Compound & Space group & Theory & Cell volume [Å³] & Number of formula units Z \\
\hline
Pd3S & Cmcm & DFT (PBEsol) & 242.5 & 4 \\